r2SCAN+rVV10 predicts that Cd4TeS3 (I-42m) has a total magnetic moment per atom of 0.00 μ_B/atom.

GGA-PBEsol predicts that Zr3TiCo4Ge4 (Pm) (+1.6% uniaxial strain along [100]) has a density of states N(E) averaged over approximately E$_F$ ± 0.4 eV of 0.737 states/eV per atom, an E$_{strain}$ of 2.182 meV per atom and a σ (uniaxial, tension positive) of 3.159 GPa.

r²SCAN predicts that SrMgAgIn$_2$ (#44) (remark: metallic, and in good metals electrons carry most of the heat) has a B/G ratio of 2.57, a longitudinal wave velocity of 3.53 km/s, a S-wave velocity V$_S$ of 1.79 km/s, a mean acoustic wave velocity of 2.00 km/s, a Debye temperature θ$_D$ of 200 K and a minimum lattice contribution to the thermal conductivity of 0.45 W/m-K.

r²SCAN predicts that Mg$_7$Ga (#187) has an occupation n_4s per Ga atom of 1.8, an occupied Ga 4s band center relative to the Fermi level of -6.07 eV, an occupation n_4p per Ga atom of 3.5 and an occupied Ga 4p band center relative to the Fermi level of -2.65 eV.

r²SCAN gives SnF4 (I41/a) (at 600 K) a phonon frequency below which 50% of the heat is carried of 50 cm^-1 and a phonon frequency below which 90% of the heat is carried of 194 cm^-1.

r2SCAN+rVV10 gives C10H16N6O4S (P-1) an electron DOS mass m$_{de}$ of 11 m₀, a conduction band effective density of states N$_c$ at 300 K of 9.1e+20 per cm³, a gap to the next-higher conduction band of 0.01 eV, an effective hole mass of 3.5 m₀, a hole DOS mass m$_{dh}$ of 5.5 m₀ and a valence band effective density of states N$_v$ at 300 K of 3.3e+20 per cm³.

r²SCAN gives Ni$_2$IrPtCu$_2$Al$_2$ (#115) an E$_f$ of -0.41 eV per atom.

r2SCAN+rVV10 with HSE06 band edges gives a fluorine dopant on a sulfur site in orpiment (arsenic(III) sulfide) (#14) (atomic position 4e: 0.06, 0.71, 0.12) a transition level ε(+1/0) measured from the VBM of 1.30 eV, a donor ionization energy (+1/0) of 1.43 eV, an acceptor ionization energy (0/−1) of 1.92 eV and a transition level ε(0/−1) measured down from the CBM of 0.80 eV.